Computed values

Q: What does r2SCAN+SOC give for ordered MgZn0.25Cd0.75Ga (P-43m)?
A: The heat of formation is -0.01 eV per atom.

Task: estimate the r²SCAN result for Mg13Sc11 (Cmmm).
Answer: heat of formation -0.04 eV per atom

Q: What does SevenNet-0 (machine-learned potential) give for Lu2S2O6ClF (Pm)?
A: The heat of formation is -2.37 eV per atom.

Q: What does r2SCANh give for Be8Ge8BiP15 (P1)?
A: The heat of formation is -0.29 eV per atom.

Q: What does r2SCAN+D4 give for HfGeSe3 (R3m)?
A: The heat of formation is -1.00 eV per atom.

Task: estimate the r2SCAN+U result for V3B2O6 (Pnnm).
Answer: heat of formation -2.42 eV per atom

Q: What does r²SCAN give for In3Pt2IrMg3 (P-62m)?
A: The heat of formation is -0.54 eV per atom.

Q: What does GGA-PBEsol give for AlCoCu (P-62m)?
A: The heat of formation is -0.14 eV per atom.